WMo3Te2Se4S2 in P3m1
functional: r2SCAN+rVV10
calculated VBM–CBM gap: 0.00 eV

Ba2RhPdSn4 in Amm2, No. 38
functional: r2SCAN
C11: 89.2 GPa
C12: 60.8 GPa
C13: 33.4 GPa
C22: 105 GPa
C23: 35.9 GPa
C33: 69.7 GPa

CrFeRh2 in Pmmm, No. 47
functional: r2SCAN
density of states at the Fermi level: 0.57 per eV per atom

KNaTe in Pnma, No. 62, substitutional Ba on the K site
functional: r2SCAN+rVV10 with HSE06 band edges
remark: further charges may be stable
E(+/0) - E_VBM: 2.84 eV
donor ionization energy (+/0): 0.06 eV

ZnAlAsS in R3m
functional: strained cells' stresses (r2SCAN)
longitudinal modulus M passed to AMSET: 128 GPa

WMoTe4 in P-6m2, No. 187
functional: r2SCAN shifted to the HSE06 gap + SOC
static refractive index n(0): 3.85
electronic contribution to the dielectric constant: 14.8
refractive index at 589 nm: 4.54
birefringence in the long-wavelength limit: 0.796
optical anisotropy Δn (589 nm): 0.920
photon energy hν at the 1 per micron onset of direct absorption: 1.18 eV

Sc2(CN2)3 in R-3c, No. 167, substitutional Si on the N site, Δμ from equilibrium with the host's decomposition products
functional: r2SCAN with HSE06 band edges
remark: further charges may be stable
formation energy for EF in the middle of the band gap: 7.07 eV

β-cristobalite SiO2 in I-42d, No. 122, -1% uniaxial deformation along [110]
functional: non-SCC DFTB (tight binding)
E_strained − E_unstrained: 0.210 meV/atom
uniaxial stress σ (positive in tension): -0.476 GPa

Ca2ScIrO6 in P2_1/c, No. 14
functional: r2SCAN
electronic density of states N(EF) with SO coupling: 0.25 per eV per atom
cohesive energy per atom with spin-orbit coupling (SOC): 5.81 eV/atom

TlGd2Cu3S5 in Cmcm
functional: r2SCAN
hull distance: 13 meV/atom
cohesion energy: 4.58 eV/atom
crystallographic density Dx: 6.38 g/cm3
SOC-corrected formation energy: -1.238 eV/atom

bilayer with PtS2 on top of ZrS2
functional: r2SCAN+rVV10
Eb: 14.22 meV Å⁻²
interface spacing: 3.297 Å
interface dipole Δ: -0.042 eV

Na3Bi2Cl9 in P321, No. 150
functional: r2SCAN shifted to the HSE06 gap + SOC
photon energy hν at the 1 per micron onset of direct absorption: 3.12 eV
calculated optical absorption onset relative to Eg: 0.12 eV
photon energy hν at the 10 per micron onset of direct absorption: 3.45 eV
coefficient of direct absorption for 589 nm light: 0.00 per μm
limiting efficiency of a 0.5-micrometre-thick solar cell based on the direct absorption spectrum: 3.1 %